DySCl (P21/c)
functional: r2SCAN meta-GGA
C46: -2.1 GPa